{"compound": "MgPd₅Si", "space_group": "P4/mmm", "method": "r²SCAN", "theoretical bandgap [eV]": 0.00}